Calculated properties

Task: estimate the MACE-MPA-0 (machine-learned potential) result for CsRb<sub>4</sub>AgO<sub>2</sub>Te (space group P4/mmm, No. 123).
Answer: unit cell volume 324.5 Å³, number of formula units Z 1 and volume per atom 36.05 Å³

Task: estimate the DFT-r2SCAN result for orthorhombic AgInS<sub>2</sub>.
Answer: conventional cell volume (Z = 4) 394.4 Å³ and volume per atom 24.65 Å³

Task: estimate the DFT-HSE06 result for Cu<sub>8</sub>SnGe (space group P422, No. 89).
Answer: volume of the conventional unit cell 145.2 Å³ and number of atoms in the cell 10

Q: What does DFT-HSE06 give for Ag2Al2Se3S (space group C2)?
A: The unit cell volume is 382.2 Å³ and the number of formula units Z is 2.

Task: estimate the r²SCAN+rVV10 result for CsNiP (space group Cmcm, No. 63).
Answer: unit cell volume 355.1 Å³ and number of formula units Z 4

Q: What does DFT-r2SCAN give for Mg<sub>3</sub>Ru (space group P6<sub>3</sub>/mmc, No. 194)?
A: The volume of the conventional unit cell (8 atoms) is 139.1 Å³.

Q: What does r²SCAN+D3(BJ)+SOC give for InAlN<sub>2</sub> (space group R3m, No. 160)?
A: The unit cell volume (hexagonal axes) is 307.5 Å³ and the number of formula units Z is 6.

Q: What does DFT-r2SCAN give for Mo3NH3 (space group P-3m1)?
A: The volume of the conventional unit cell (14 atoms) is 123.6 Å³.

Task: estimate the MACE-MPA-0 (machine-learned potential) result for ScTiN2 (space group Pmmn).
Answer: unit cell volume 83.40 Å³, number of atoms in the cell 8 and volume per atom 10.42 Å³

Q: What does DFT-r2SCAN give for TcAg<sub>2</sub>Zn (space group R-3m, No. 166)?
A: The cell volume (hexagonal axes, Z = 6) is 374.6 Å³ and the volume per atom is 15.61 Å³.

Task: estimate the WC result for L12 Fe<sub>3</sub>Au.
Answer: volume of the conventional unit cell (4 atoms) 51.95 Å³ and volume per atom 12.99 Å³

Task: estimate the PET-OMat-S (machine-learned potential) result for Ta2W4Nb (space group R-3m).
Answer: unit cell volume (hexagonal axes) 355.7 Å³ and number of formula units Z 3